Calculated properties

Q: What does DFT-r2SCAN give for the tantalum niobium carbide TaNb2C3 (C2/m, No. 12)?
A: The average QTAIM atomic volume of Ta is 10.7 Å3, the average QTAIM atomic volume of Nb is 10.8 Å3 and the average QTAIM atomic volume of C is 11.6 Å3.

Q: What does DFT-r2SCAN give for the calcium indium germanide Ca5In2Ge (I4/mcm, No. 140)?
A: The average QTAIM atomic volume of Ca is 17.7 Å3, the average QTAIM atomic volume of In is 49.5 Å3 and the average QTAIM atomic volume of Ge is 60.7 Å3.